First-principles data

crystal, space group, case, functional, remark, result
As4BeMgSn2, I-4, -, HSE06 + SOC, -, "undoped conductivity over relaxation time (a, 600 K) 4.3e-05 ×10¹⁸ per Ω m s; undoped conductivity over relaxation time (a, 900 K) 0.0044 ×10¹⁸ per Ω m s; undoped conductivity over relaxation time (c, 600 K) 2.7e-05 ×10¹⁸ per Ω m s; undoped conductivity over relaxation time (c, 900 K) 0.0026 ×10¹⁸ per Ω m s"
Co4La3Sn4, C2/m, -, r²SCAN, -, states at the Fermi level per eV per atom of its element (La 5d) 0.56; states at the Fermi level per eV per atom of its element (La 4f) 0.077; states at the Fermi level per eV per atom of its element (Co 3d) 0.55; states at the Fermi level per eV per atom of its element (Sn 5s) 0.014; states at the Fermi level per eV per atom of its element (Sn 5p) 0.24
YIr2 on Ge(111), -, -, r²SCAN, -, interface energy 0.49 J/m²
Bi2STe2, R3m, at a temperature of 300 K, r²SCAN+rVV10, -, lattice thermal conductivity (a) 1.6 W/(m K); lattice thermal conductivity (b) 1.6 W/(m K); lattice thermal conductivity (c) 0.57 W/(m K)
As2BaCu2O8, P21/c, -, r²SCAN, -, vibrational free energy (50 K) 68 meV/atom; vibrational free energy (100 K) 65 meV/atom; vibrational free energy (200 K) 54 meV/atom; vibrational free energy (298 K) 35 meV/atom; vibrational free energy (600 K) -58 meV/atom; vibrational free energy (1000 K) -237 meV/atom
S4Sn3Te4V, P3m1, "As at the S position (As_S) (site 4 of 4), on 1 of 12 sublattice sites", PBEsol+DMFT, "doubtful: the cells may differ in a second way, such as a distortion that only some of them made, so their differences needn't come from the stated change", largest lasting moment of a d shell in the paramagnet 1.306 μB; largest instantaneous moment of a d shell 2.201 μB
BCuHf, Cmcm, -, r²SCAN, -, shear modulus 118 GPa; Young's modulus 292 GPa; Poisson ratio 0.24; density 11.3 g/cm³; hydrostatic bulk modulus 186 GPa; universal anisotropy index 0.53
Na3AsS3 (sodium thioarsenite), P213, -, r²SCAN, signs depend on the cell's orientation, piezoelectric stress coefficient (e14) 0.09 C/m²
ottemannite tin sesquisulfide, -, "(001) biaxial strain, ε∥ = -1.5%, ε⊥ = 0", rVV10, without LO-TO splitting, highest zone-center phonon 299 cm⁻¹
V6GaSb, Pm-3, -, r²SCAN + SOC, -, "orbital moments (spins along b, V) -0.007 μB; orbital moments (spins along c, V) -0.006 μB"
double perovskite LiNd2O6Os, -, -, r²SCAN, -, mean spins with what they induce (Os) 3 μB
CrDyO6Te, P-31c, -, r²SCAN+U, -, volume 12 Å³ per atom
BrCuI3In, P1, -, r²SCAN+rVV10, -, mean Bader charge (Cu) 0.43 e; mean Bader charge (In) 1.19 e; mean Bader charge (I) -0.37 e; mean Bader charge (Br) -0.52 e
Bi2O4Pb, R-3m, -, rVV10, -, formation energy -1.2 eV per atom
Ca6Se5Te, C2/m, -, r²SCAN+rVV10, without LO-TO splitting, highest zone-center phonon 256 cm⁻¹
OY3Zr, Pm-3m, -, r²SCAN, -, bulk modulus 77 GPa
Lu2NiSn6, Cmmm, -, r²SCAN, -, permittivity at 633 nm (ε1) -5.6; permittivity at 633 nm (ε2) 25
Al2Bi2Ga2O9, Pbam, at a temperature of 600 K, r²SCAN, -, frequency below which heat is carried (50%) 47 cm-1; frequency below which heat is carried (90%) 229 cm-1
Y3ReO7, C2221, -, r²SCAN, -, formation energy -3.2 eV per atom
scheelite-type BaWO4, I41/a, -, r²SCAN, -, "rms displacement at 298 K (Ba, c) 0.089 Å; rms displacement at 298 K (Ba, perpendicular to c) 0.098 Å; rms displacement at 298 K (W, c) 0.098 Å; rms displacement at 298 K (W, perpendicular to c) 0.085 Å; rms displacement at 298 K (O, c) 0.120 Å; rms displacement at 298 K (O, perpendicular to c) 0.119 Å"
1T-zirconium disulfide, P-3m1, at a temperature of 300 K, r²SCAN+rVV10, -, frequency below which heat is carried (50%) 52 cm-1; frequency below which heat is carried (90%) 152 cm-1
BiO2Pr2, I4/mmm, (103) surface plane, r²SCAN, -, surface energy 0.8 J/m²
Bi2Mg8Te5, P3m1, -, r²SCAN+rVV10, -, formation energy -0.8 eV per atom
Ba4Nb2O9, P63/m, -, PBEsol, -, computed band gap 3.7 eV